DFT results

orthorhombic Hg2PbSnS4 in No. 65 | r²SCAN | conventional cell volume 368.4 Å³ | number of formula units Z 2
rhombohedral MgYSc2Zn4 in No. 166 | r²SCAN | unit cell volume (hexagonal axes) 462.2 Å³ | number of atoms in the cell 24
tetragonal FeF4 in No. 141 | r2SCAN+U | unit cell volume 556.0 Å³ | number of formula units Z 8
PdNi2 in P-3m1 | PET-OMat-S (machine-learned potential) | unit cell volume (Z = 1) 37.48 Å³
diamond cubic Si in No. 227 | GGA-PBEsol | cell volume (8 atoms) 161.0 Å³
delta-WN in P-6m2 | GGA-PBE | volume of the unit cell (2 atoms) 20.64 Å³
CrPt2 in I4/mmm | r²SCAN | unit cell volume 87.24 Å³ | number of atoms in the cell 6 | volume per atom 14.54 Å³
tetragonal Cu2CdCl4 in No. 111 | MS-B86bl | unit cell volume (Z = 1) 175.9 Å³
ThCr2Si2-type LaCo2Si2 | r²SCAN | unit cell volume 162.3 Å³ | number of formula units Z 2
Ba2NiO3F in P4/nmm | r²SCAN | unit-cell volume (14 atoms) 213.9 Å³ | volume per atom 15.28 Å³
monoclinic AgZnCl3 in No. 15 | r2SCAN+rVV10 | unit cell volume 934.0 Å³ | number of formula units Z 8 | volume per atom 23.35 Å³
Al2Se3 in Imm2 | GGA-PBEsol | volume of the unit cell 245.6 Å³ | number of formula units Z 2 | volume per atom 24.56 Å³
trigonal Na2SrO2 in No. 164 | SevenNet-l3i5 (machine-learned potential) | cell volume V (Z = 1) 78.04 Å³
rhombohedral TaNbV2C3 in No. 160 | r²SCAN | volume of the unit cell (hexagonal axes, 21 atoms) 232.8 Å³
Nb2AlC MAX phase in No. 194 | r2SCAN-L | unit cell volume 116.3 Å³ | number of formula units Z 2
Cs2Zn2Si8O19 in C2 | r²SCAN | conventional cell volume (Z = 2) 872.3 Å³
Cs3In3P2 in R-3m | GGA-PBEsol | volume of the unit cell (hexagonal axes, Z = 3) 766.3 Å³
WV3P4 in Pm | r²SCAN | conventional cell volume (8 atoms) 109.2 Å³
orthorhombic Sn5Ge4Si in No. 44 | PET-OMat-S (machine-learned potential) | cell volume (20 atoms) 589.6 Å³
monoclinic Hf2Mo2C3 in No. 12 | GGA-PBEsol | unit cell volume 174.5 Å³ | number of atoms in the cell 14 | volume per atom 12.47 Å³
rhombohedral YIr12B6 in No. 166 | r²SCAN | unit cell volume (hexagonal axes) 734.2 Å³ | number of formula units Z 3
orthorhombic Pt5Ag in No. 65 | WC | cell volume V 184.3 Å³ | number of atoms in the cell 12 | volume per atom 15.36 Å³
ReRh3 in P63/mmc | AM05 | cell volume (8 atoms) 108.7 Å³
CaLaPd2 in Pmc21 | r²SCAN | unit cell volume 195.3 Å³ | number of formula units Z 2
Ti6IrGa in Pm-3 | r²SCAN | unit cell volume 127.7 Å³ | number of atoms in the cell 8
tetragonal ThMg2TlP2N in No. 129 | r2SCAN+rVV10 | unit cell volume (Z = 2) 296.8 Å³ | volume per atom 21.20 Å³
tetragonal W3B2 in No. 127 | r²SCAN | unit cell volume 114.8 Å³ | number of atoms in the cell 10 | volume per atom 11.48 Å³
SrMnOS in P63mc | r²SCAN | unit cell volume (8 atoms) 158.3 Å³
pyrochlore Y2Ge2O7 in No. 227 | r²SCAN | cell volume V 975.0 Å³ | number of atoms in the cell 88 | volume per atom 11.08 Å³
rock-salt NaCl | PET-OMat-S+D3(BJ) (machine-learned potential) | volume of the unit cell (8 atoms) 173.5 Å³
γ-Si3N4 in Fd-3m | CHGNet 0.3.0 (machine-learned potential) | unit cell volume 471.4 Å³ | number of formula units Z 8
cubic AgCu2Ge in No. 225 | r²SCAN | conventional cell volume (Z = 4) 227.1 Å³